| compound | space group | method | calculated bandgap energy [eV] |
|---|---|---|---|
| CmPoCl | Pnma, no. 62 | HSE06 | 1.50 |